DFT results

crystal  space group  theory  product of resistivity and electron mean free path, averaged over directions [10⁻¹⁶ Ω m²]  ρ_0λ within the basal plane [10⁻¹⁶ Ω m²]  ρλ along the c-axis [10⁻¹⁶ Ω m²]  ν_VRH  longitudinal wave speed c_L in a polycrystal [km s⁻¹]  shear sound speed (polycrystalline) [km s⁻¹]
tetragonal AuNi2Si  P4/mmm  GGA-PBEsol  9.213  8.139  12.52  0.363  5.035  2.334